Computed values

Task: estimate the DFT (PBE) result for SrPtBi (Pnma, No. 62).
Answer: net moment 0.00 μB/atom

Task: estimate the DFT-LDA result for Li2Mg2S3 (R-3m, No. 166).
Answer: reflectance at 58.4 nm by TDDFT 5.7 %, reflectance at 30.4 nm by TDDFT 0.10 %, depth of absorption at 58.4 nm by TDDFT 28.5 nm and depth of absorption at 30.4 nm by TDDFT 726.4 nm

Q: What does r2SCAN meta-GGA give for NaSiH3 (Pnma, No. 62)?
A: The volume is 12.2 Å³/atom.

Task: estimate the r2SCAN meta-GGA result for KMnRhS3 (R3m).
Answer: energy above competing phases 38 meV/atom